Computed values

DFT-r2SCAN run on KV5S8 (#8) finished: effective density of valence states at 300 K = 5.6e+19 per cm³, distance to the next valence band of its spin = 0.31 eV, distance to the valence top of the other spin = 0.10 eV
r2SCAN+U run on MgVF6 (#2) finished: effective density of valence states at 300 K = 1.2e+21 per cm³, distance to the next valence band of its spin = 2.56 eV, distance to the valence top of the other spin = 2.64 eV
DFT-r2SCAN run on Na3Li2PuO6 (#12) finished: effective density of valence states at 300 K = 3e+20 per cm³, distance to the next valence band of its spin = 0.07 eV, distance to the valence top of the other spin = 0.12 eV
r2SCAN+rVV10 run on K4La3NpSe8 (#166) finished: effective density of valence states at 300 K = 1.4e+20 per cm³, distance to the next valence band of its spin = 0.00 eV, distance to the valence top of the other spin = 1.26 eV